Calculated properties

Formula; Space group; Functional; Result
Y5In3; P63/mcm; r²SCAN; "mean Bader basin volume (Y) 21.3 Å³; mean Bader basin volume (In) 43.0 Å³"
Nb14S5; Pnma; r²SCAN; "mean Bader basin volume (Nb) 16.3 Å³; mean Bader basin volume (S) 16.8 Å³"
Nb2VMo8; P1; r²SCAN; "mean Bader basin volume (Nb) 14.8 Å³; mean Bader basin volume (V) 11.6 Å³; mean Bader basin volume (Mo) 16.6 Å³"
NiTeSe; P3m1; r2SCAN+rVV10; "mean Bader basin volume (Ni) 11.6 Å³; mean Bader basin volume (Te) 25.9 Å³; mean Bader basin volume (Se) 23.0 Å³"
NbPd9Cu2; P4/mmm; r²SCAN; "mean Bader basin volume (Nb) 12.3 Å³; mean Bader basin volume (Pd) 15.5 Å³; mean Bader basin volume (Cu) 11.5 Å³"
RbNp2Cl11; Ibam; r2SCAN+U; "mean Bader basin volume (Rb) 30.6 Å³; mean Bader basin volume (Np) 17.2 Å³; mean Bader basin volume (Cl) 33.7 Å³"
Y2Cu4GaAl3; P-4m2; r²SCAN; "mean Bader basin volume (Y) 16.0 Å³; mean Bader basin volume (Cu) 21.7 Å³; mean Bader basin volume (Ga) 18.1 Å³; mean Bader basin volume (Al) 11.1 Å³"
C5H9ErN2O8; C2221; r2SCAN+rVV10; "mean Bader basin volume (N) 17.3 Å³; mean Bader basin volume (H) 4.5 Å³; mean Bader basin volume (Er) 12.1 Å³; mean Bader basin volume (C) 6.4 Å³; mean Bader basin volume (O) 15.1 Å³"
VMoCr2; Fm-3m; r²SCAN; "mean Bader basin volume (V) 10.9 Å³; mean Bader basin volume (Mo) 17.1 Å³; mean Bader basin volume (Cr) 12.4 Å³"
ZnFe2(AsO4)2(OH)2; P21/c; r2SCAN+U; "mean Bader basin volume (Zn) 9.0 Å³; mean Bader basin volume (Fe) 7.7 Å³; mean Bader basin volume (H) 1.9 Å³; mean Bader basin volume (As) 7.6 Å³; mean Bader basin volume (O) 14.4 Å³"
YNi7O12; Im-3; r2SCAN+U; "mean Bader basin volume (Y) 11.6 Å³; mean Bader basin volume (Ni) 7.7 Å³; mean Bader basin volume (O) 10.0 Å³"
K2Cu2OsO6; R-3m; r2SCAN+U; "mean Bader basin volume (K) 18.1 Å³; mean Bader basin volume (Cu) 13.1 Å³; mean Bader basin volume (Os) 9.1 Å³; mean Bader basin volume (O) 13.7 Å³"
Ba2RhAuN; P4/mmm; r2SCAN+rVV10; "mean Bader basin volume (Ba) 25.4 Å³; mean Bader basin volume (Rh) 24.9 Å³; mean Bader basin volume (Au) 33.8 Å³; mean Bader basin volume (N) 12.8 Å³"
SbSeS5; P1; r2SCAN+rVV10; "mean Bader basin volume (Sb) 28.4 Å³; mean Bader basin volume (Se) 27.2 Å³; mean Bader basin volume (S) 27.7 Å³"
Zr2AuZn6; P-3m1; r²SCAN; "mean Bader basin volume (Zr) 16.4 Å³; mean Bader basin volume (Au) 22.1 Å³; mean Bader basin volume (Zn) 15.3 Å³"
Rh2Zn2B; P4/mbm; r²SCAN; "mean Bader basin volume (Rh) 15.9 Å³; mean Bader basin volume (Zn) 12.1 Å³; mean Bader basin volume (B) 8.8 Å³"